Simulation summary

C10H12Cu2N10O2 [P21/c] / r²SCAN+rVV10 / bulk modulus divided by modulus of rigidity: 2.23 / compressional wave velocity: 3.73 km s⁻¹ / shear sound velocity: 1.97 km s⁻¹ / average elastic wave velocity v<sub>m</sub>: 2.21 km s⁻¹ / Debye temp.: 307 K / minimum lattice thermal conductivity κ<sub>min</sub>: 0.93 W/m-K
wurtzite zinc monoxide, complex formed by a substitutional Al impurity at the Zn site and a substitutional Al impurity at the Zn site / hybrid DFT (HSE06) / E<sub>b</sub> for Al<sub>Zn</sub><sup>+1</sup> + Al<sub>Zn</sub><sup>+1</sup> ⇌ (Al<sub>Zn</sub>–Al<sub>Zn</sub>)<sup>+2</sup> (positive means attraction): -0.60 eV
SnMnO<sub>4</sub> [#119] / hybrid DFT (HSE06) / computed E<sub>g</sub>: 0.90 eV
Sn<sub>2</sub>GaMgSr [#119] / DFT (r2SCAN) / reflectivity (450 nm): 55 % / reflectivity (550 nm): 54 % / reflectivity (633 nm): 54 % / reflectivity (650 nm): 53 %
HfCa<sub>2</sub>O<sub>4</sub> [#55] / r²SCAN+rVV10 / density ρ: 5.91 g cm⁻³ / ΔE vs. competing phases: 4 meV/atom / cohesive energy per atom: 6.81 eV atom⁻¹
Rh<sub>2</sub>SrSi<sub>2</sub> [#70] / DFT (r2SCAN) / elastic modulus c<sub>11</sub>: 125 GPa / elastic modulus c<sub>12</sub>: 63.0 GPa / elastic modulus c<sub>13</sub>: 99.6 GPa / elastic modulus c<sub>22</sub>: 218 GPa / elastic modulus c<sub>23</sub>: 88.5 GPa / elastic modulus c<sub>33</sub>: 206 GPa
Cu<sub>2</sub>YSi<sub>2</sub> [#139] / DFT (r2SCAN) / shortest Si–Si bond length: 2.35 Å / Cu–Si nearest-neighbor distance: 2.37 Å / Y–Si nearest-neighbor distance: 3.04 Å
IrYO<sub>4</sub> [#14], substitutional N impurity at the O site (site 1 of 4), site fraction 1/32 / DFT (r2SCAN) / a: 7.552 Å / lattice constant b: 5.326 Å / unit-cell parameter c: 7.336 Å / doped-site bond distance d<sub>avg</sub>, averaged over the 3 nearest neighbours: 2.206 Å / volumetric strain based on volume per atom: 0.452 %
C2/c K<sub>2</sub>PaF<sub>7</sub>(11-1) with a P4/nmm CaHCl(001) overlayer / r²SCAN+rVV10 / work per unit area to separate the interface into two free surfaces: 0.202 J/m^2 / d<sub>min</sub> (film–substrate): 2.45 Å / interfacial dipole energy: 0.737 eV
Sc2GaN3 [C2/c] / DFT (LDA) / average volume per atom: 10.5 Å³ per atom
SrLiN [#131], positive charge carriers (holes) / HSE06 with spin–orbit coupling / thermoelectric power (TEP) at room temperature with doping of 1e+18 per cubic centimetre: 566 μV K⁻¹ / thermoelectric power (TEP) at room temperature with doping of 1e+19 per cubic centimetre: 369 μV K⁻¹ / thermoelectric power (TEP) at room temperature with doping of 1e+20 per cubic centimetre: 182 μV K⁻¹ / thermoelectric power (TEP) at room temperature with doping of 1e+21 per cubic centimetre: 49 μV K⁻¹
LiCuZn2 [P63/mmc] / hybrid DFT (HSE06) (remark: doubtful: it includes the strain energy of another functional's geometry) / ΔH<sub>f</sub>: -0.03 eV atom⁻¹